Computed values

1. wurtzite InAs (space group P63mc): GFN1-xTB (tight binding) cell volume V 112.4 Å³, number of formula units Z 2, volume per atom 28.11 Å³
2. ZnIn₂Se₄ (space group I-4, no. 82): r²SCAN+rVV10 volume of the conventional unit cell 375.1 Å³, number of atoms in the cell 14